Computed values

Crystal	Space group	Functional	Result
ZrAl2Ge2	Cmcm	r2SCAN	volume of the unit cell 347.8 Å³; number of formula units Z 4
Sr2TaSnO6	P4/mmm	MACE-MPA-0 (machine-learned potential)	volume of the unit cell 138.8 Å³; number of atoms in the cell 10
Nb2O5	P2/m	optB88-vdW	volume of the unit cell (Z = 1) 99.14 Å³
ZrPt8Al2	Immm	r2SCAN	volume of the unit cell 346.7 Å³; number of formula units Z 2
Cu3Co	Pmmm	rVV10	volume of the unit cell (4 atoms) 47.61 Å³
PtAu5Cd	Cm	r2SCAN	volume of the unit cell 243.9 Å³; number of atoms in the cell 14
Ni9AuSn2	P-3m1	MACE-MPA-0 (machine-learned potential)	volume of the unit cell (12 atoms) 155.0 Å³
IrPt2Cu	Pmmm	r2SCAN	volume of the unit cell 56.74 Å³; number of atoms in the cell 4
KCu2NbS4	P2	r2SCAN	volume of the unit cell (Z = 1) 202.3 Å³; volume per atom 25.29 Å³
HfZrTaSe6	R3	optB88-vdW	volume of the unit cell (hexagonal axes) 673.2 Å³; number of formula units Z 3
1T-NbSe2	P-3m1	GFN1-xTB (tight binding)	volume of the unit cell (Z = 1) 51.84 Å³
LaSi2	P6/mmm	r2SCAN	volume of the unit cell 65.01 Å³; number of atoms in the cell 3
LiSrSb	Pnma	r²SCAN+rVV10	volume of the unit cell (Z = 4) 325.7 Å³
RhAl3S6	R-3	PBEsol	volume of the unit cell (hexagonal axes) 516.3 Å³; number of atoms in the cell 30
Ca4SbS2Cl	I4/mmm	PET-OMAD-S (machine-learned potential)	volume of the unit cell (16 atoms) 402.0 Å³
Pb2ZrTiO6	Pmm2	PBE	volume of the unit cell (10 atoms) 143.4 Å³; volume per atom 14.34 Å³